First-principles data

compound	space group	functional	remark	result
SrAu₂GeSe₄	I222, #23	DFT-HSE06	-	high-frequency dielectric constant 6.98; real part of the refractive index 2.64; optical anisotropy Δn 0.392; reflectance in the transparent region below the gap 0.203; electronic contribution to the polarizability 33.6 Å³ per formula unit
CaAu4Al3	P4/mmm	DFT-r2SCAN	-	spectral width of the hyperbolic regime 0.00 eV; average interband contribution to Im(ε) in the 800–2500 nm range 53
AmOAt	P4/nmm, #129	r2SCAN+rVV10	-	D(EF) with spin-orbit interaction 0.81 per eV per atom
TmMg(110) contact on YCuO₂(101̄0)	-	r2SCAN+rVV10 with HSE06 band edges	this method failed a lab check: a barrier's change between two metals on one substrate; 4f levels left out	n-type SBH 1.33 eV; p-type SBH 2.60 eV
Zr₃CBiN	P3̄m1, #164	DFT-r2SCAN	-	nearest-neighbour Zr–C distance 2.27 Å; nearest-neighbour Zr–N distance 2.28 Å; nearest-neighbour Zr–Bi distance 3.10 Å
La₁₂ThAl₃N₆	P4/mmm, #123	DFT-r2SCAN	-	V/N 24.6 Å^3/atom
Mn₆Si₂B	P6̄2m, #189	DFT-r2SCAN	-	Mn 3d electron count per atom (filled states) 5.8; centre of gravity of the occupied Mn 3d states with respect to the Fermi energy -2.23 eV; Si 3p electron count per atom (filled states) 3.2; centre of gravity of the occupied Si 3p states with respect to the Fermi energy -3.99 eV; B 2p electron count per atom (filled states) 2.9; centre of gravity of the occupied B 2p states with respect to the Fermi energy -3.60 eV
Ca₃Cu₂Ga₄	C2/m, #12	DFT-r2SCAN	metallic, and in good metals electrons carry most of the heat	B/G 1.51; longitudinal elastic wave velocity (vl) 4.56 km s⁻¹; shear wave velocity 2.70 km s⁻¹; Debye velocity 2.99 km s⁻¹; Debye temperature (ΘD) 326 K; κ_min 0.74 W/mK
Ni₅Sn	C2/m, #12	DFT-r2SCAN	-	elastic constant C46 -5.4 GPa
single-layer BiOCl supported on Pd(100)	-	r2SCAN+rVV10	-	Wad (unrelaxed) 0.756 J m⁻²; sheet-to-surface distance 2.151 Å; work function Φ of the contact 5.184 eV; ΔE_vac on adding the sheet -0.505 eV
Ba₈Ag₅Au	I4̄, #82	DFT-r2SCAN	-	nearest-neighbour Ba–Au distance 3.30 Å; nearest-neighbour Ba–Ag distance 3.35 Å
SrScS₂F	P4/mmm, #123	DFT-r2SCAN	-	compression modulus 78 GPa